r2SCAN predicts that ScHOSe (P21/m) (using the LuHOSe cell parameters) has a Hill shear modulus of 26.81 GPa, an aggregate Young's modulus Y (VRH) of 67.81 GPa, a Poisson's ratio (Voigt–Reuss–Hill average) of 0.265, a polycrystalline longitudinal sound velocity of 4.773 km/s and a v_t (polycrystal) of 2.700 km/s.
HSE06 gives a holmium dopant on a zinc site in ordered Mg0.75Zn0.25O (Pm-3m) (remark: 4f levels left out) a donor level (+1/0) above E_v of 4.17 eV and a donor level (+1/0) below E_c of 0.03 eV.
r2SCAN predicts that Ca4Zn3Ga (R-3m) has a plasma frequency of 5.61 eV, an rms band velocity at the Fermi level of 6.93 ×10⁵ m/s, an electrical resistivity times electron MFP of 11.4 ×10⁻¹⁶ Ω m², a lowest Drude plasma frequency of 5.60 eV, a max. plasma freq. of 5.61 eV and a best-axis ρλ of 11.4 ×10⁻¹⁶ Ω m².
r2SCAN+U gives Cr4SiSe8 (F-43m) a formation energy per atom of -0.6 eV/atom.
HSE06 + spin-orbit coupling predicts that D022 NbGa3 has a σ_a/τ (undoped, 300 K) of 90 ×10¹⁸ per Ω m s, a σ_a/τ (undoped, 600 K) of 90 ×10¹⁸ per Ω m s, a σ_a/τ (undoped, 900 K) of 90 ×10¹⁸ per Ω m s, a σ_c/τ (undoped, 300 K) of 70 ×10¹⁸ per Ω m s, a σ_c/τ (undoped, 600 K) of 78 ×10¹⁸ per Ω m s and a σ_c/τ (undoped, 900 K) of 88 ×10¹⁸ per Ω m s.
r2SCAN gives NdSc(BO3)2 (R-3) a shear modulus of 59 GPa and a Young's modulus of 156 GPa.
HSEsol predicts that chalcopyrite ZnGeAs2 (I-42d) has a K_0 of 75 GPa.
HSE06 predicts that ZnBeS2 (P-4m2) has a high-frequency dielectric constant of 5.05, a refractive index n of 2.25, a refractive index anisotropy (Δn) of 0.022, a sub-bandgap reflectance of 0.148 and an electronic polarizability α_e of 9.27 Å³ per formula unit.